Calculated properties

When C26H16N2S2 (#2) is calculated with r2SCAN+rVV10 shifted to the HSE06 gap, the n(0) is 2.21, the electronic part of the relative permittivity (εel) is 4.90, the optical constant n at 589 nm is 3.14, the long-wavelength Δn is 1.193, the birefringence (λ = 589 nm) is 3.023 and the direct optical absorption onset E_onset at 1 μm⁻¹ is 2.19 eV.